YCoZn (C2/m, monoclinic) / r2SCAN + spin-orbit coupling / net spin magnetization 0.19 T
K<sub>3</sub>In<sub>2</sub>Br<sub>5</sub> (I4/mmm, tetragonal) / PET-OMat-S (machine-learned potential) / lowest optical phonon frequency at Γ (imaginary shown as negative) 17.40 cm-1
AgCrF<sub>6</sub> (P-1, triclinic) / r2SCAN + spin-orbit coupling / local orbital moment on Ag with [1 0.66 −0.55] as the spin quantisation axis 0.049 Bohr magnetons / local orbital moment on Cr with [1 0.66 −0.55] as the spin quantisation axis -0.033 Bohr magnetons / local orbital moment on Ag with [0.19 0.07 1] as the spin quantisation axis 0.074 Bohr magnetons / local orbital moment on Cr with [0.19 0.07 1] as the spin quantisation axis -0.021 Bohr magnetons
Sr<sub>3</sub>NiIn<sub>3</sub>Ge<sub>2</sub> (P-62m, hexagonal) / DFT (r2SCAN) / optical dielectric constant (real part, 633 nm) -1.4 / imaginary part of the relative permittivity at 633 nm 25
BaMg2Ti2O7 (Imm2), (110) surface, ending in half a plane of O over Ba, from the bulk band edges / DFT (r2SCAN) / surface EA 1.37 eV
BaAg<sub>2</sub>TiS<sub>4</sub> (I222, orthorhombic) / r2SCAN + spin-orbit coupling (remark: The undoped crystal's own electrons and holes change the coefficient by 10 μV/K or more up to 10¹⁸ per cm³ at 600 K and up to 10¹⁹ at 900 K, and the second set's often at heavier doping and lower temperature too. Those values hang on the gap, and on giving electrons and holes the same relaxation time. r2SCAN usually makes a gap too narrow. HSE06 gives these bands a gap of 1.25 eV) / undoped electrical conductivity over relaxation time along the c axis at 300 K 3.3e-05 ×10¹⁸ per Ω m s / undoped electrical conductivity over relaxation time along the c axis at 600 K 0.025 ×10¹⁸ per Ω m s / undoped electrical conductivity over relaxation time along the c axis at 900 K 0.29 ×10¹⁸ per Ω m s
ScFe<sub>3</sub>Rh<sub>4</sub> (P4/mmm, tetragonal) / r2SCAN + spin-orbit coupling / orbital magnetic moment of scandium with spins along c -0.002 Bohr magnetons / Sc orbital moment for magnetization along the a axis -0.003 Bohr magnetons
amorphous Hf92Ta8 oxide / DFT (r2SCAN) (remark: a learned potential made the glass) / static dielectric constant 21.042
junction between Si<sub>0.5</sub>Ge<sub>0.5</sub> and Si<sub>0.9375</sub>Ge<sub>0.0625</sub>, pseudomorphic on Si(001) / HSE06 + spin-orbit coupling / ΔE<sub>c</sub> (Si<sub>0.9375</sub>Ge<sub>0.0625</sub> relative to Si<sub>0.5</sub>Ge<sub>0.5</sub>) -0.164 eV / ΔE<sub>v</sub> (Si<sub>0.5</sub>Ge<sub>0.5</sub> relative to Si<sub>0.9375</sub>Ge<sub>0.0625</sub>) 0.456 eV / computed E<sub>g</sub>(Si<sub>0.5</sub>Ge<sub>0.5</sub>) 0.781 eV / computed E<sub>g</sub>(Si<sub>0.9375</sub>Ge<sub>0.0625</sub>) 1.07 eV
BiInS (C2/m) / HSE06 + spin-orbit coupling / σ/τ (no doping, third principal direction, T = 300 K) 0.00024 ×10¹⁸ per Ω m s / σ/τ (no doping, third principal direction, T = 600 K) 0.035 ×10¹⁸ per Ω m s / σ/τ (no doping, third principal direction, T = 900 K) 0.22 ×10¹⁸ per Ω m s
C<sub>28</sub>H<sub>24</sub>N<sub>2</sub>O<sub>2</sub>S (C2, monoclinic) / r2SCAN+rVV10 shifted to the HSE06 gap / direct absorption edge (α = 1 μm⁻¹) 4.61 eV / computed optical absorption onset relative to E<sub>g</sub> 0.01 eV / direct absorption edge (α = 10 μm⁻¹) 4.73 eV / direct contribution to the absorption coefficient at 589 nm 0.00 per μm / ideal solar cell efficiency for a 0.5 μm thick absorber with direct absorption only 0.0 %
Li2ZnSiO4 (Pmn21) / DFT (r2SCAN) / effective hole mass parallel to a 2.3 mₑ / hole eff. mass (c direction) 6.5 mₑ / effective hole mass parallel to b 22 mₑ
HgBS (P-3m1) / r2SCAN+rVV10 / mass density 7.73 g/cm^3 / energy relative to competing phases 43 meV/atom / E<sub>coh</sub> per atom 3.66 eV per atom / electronic density of states at the Fermi level N(E<sub>F</sub>) 0.05 per eV per atom
Cs3ICl2 (P-3m1) / r2SCAN+rVV10 / computed smallest same-k valence-to-conduction gap with SOC 4.09 eV
CaCuPuSe3 (Cmcm) / DFT (r2SCAN) / N<sub>v</sub> at 300 K 3.8e+19 per cm³ / separation of the two highest valence bands in the VBM spin channel 0.22 eV / energy spacing ΔE between the α- and β-spin valence-band tops 0.80 eV
La<sub>2</sub>TcO<sub>5</sub> (I4/m, tetragonal) / DFT (r2SCAN) / avg. Bader charge (La) 2.19 e / avg. Bader charge (Tc) 1.78 e / avg. Bader charge (O) -1.23 e
NiRhZnGa (Pmmm, orthorhombic) / DFT (r2SCAN) / Ga 4s PDOS per atom integrated over occupied states 1.2 / mean energy of the filled gallium 4s states measured from the Fermi level -7.73 eV / Ga 4p PDOS per atom integrated over occupied states 2.5 / mean energy of the filled gallium 4p states measured from the Fermi level -4.45 eV
Nb<sub>6</sub>PtAl (Pm-3, cubic) / DFT (r2SCAN) / compression modulus 192 GPa
La3CuSiSe7 (P63), P on Si's site / r2SCAN+rVV10 with HSE06 band edges (remark: further charges may be stable) / (+/−) defect level above the top of the valence band 1.51 eV / (+/−) defect level below the bottom of the conduction band 0.77 eV
CeRuSbO (P4/nmm, tetragonal) / hybrid DFT (HSE06) / computed energy gap 0.00 eV
K<sub>2</sub>Ni<sub>3</sub>S<sub>4</sub> (Fddd, orthorhombic), (0 0 1) surface, K-terminated, with 2 S beneath, from the bulk band edges / DFT (r2SCAN) / surface ionization potential (IP) 3.18 eV
D03 Fe<sub>3</sub>Ga (Fm-3m, cubic), silicon-on-iron substitution (next to 8 Fe), 4.17% Si doping / AM05 / electronic density of states near the Fermi level (within about 0.4 eV) 1.020 states/eV per atom / spin polarization near the Fermi level -28.19 % / total magnetization of the cell 42.4 Bohr magnetons / maximum local spin moment 2.439 Bohr magnetons
BaGa<sub>2</sub>Ge<sub>2</sub>O<sub>8</sub> (P2<sub>1</sub>/c, monoclinic), fluorine-on-oxygen substitution, 4e position (0.43, 0.19, 0.57), grown under conditions most conducive to this defect / r2SCAN with HSE06 band edges / formation energy E<sub>f</sub> of the defect with charge +1 for a Fermi level at the top of the valence band -2.10 eV / formation energy E<sub>f</sub> of the defect with charge 0 for a Fermi level at the top of the valence band 2.24 eV / formation energy E<sub>f</sub> of the defect with charge -1 for a Fermi level at the top of the valence band 5.71 eV
Pb2HfOS3 (Immm), on the lattice of Ba2HfOS3 / DFT-PBEsol / lowest optical phonon frequency at Γ (imaginary shown as negative) -126.1 cm-1